Simulation summary

r2SCAN shifted to the HSE06 gap+SOC predicts that monoclinic KBi(CO3)2 in C2/c has a refractive index in the long-wavelength limit of 1.79, an optical permittivity ε_opt of 3.22, a refractive index n (λ = 589 nm) of 1.83, a long-wavelength Δn of 0.134, an optical birefringence at 589 nm of 0.143 and a νd of 29.
r2SCAN+rVV10 gives a cubic LaMg2 (111)/fcc Cu (111) stack, lattice match 3 a W_sep of 2.49 J/m^2, a minimum interfacial distance of 2.56 Å and a contact potential of -1.76 eV.